Crystal & Symmetry & Method & Result \\
\hline
monoclinic PrFeGe$_{2}$O$_{7}$ & P2$_{1}$/c & r2SCAN+U & conventional cell volume 561.9 Å³; number of atoms in the cell 44 \\
tetragonal MnCr$_{7}$ & I4/mmm & PET-OMat-S (machine-learned potential) & unit cell volume 184.1 Å³; number of atoms in the cell 16; volume per atom 11.51 Å³ \\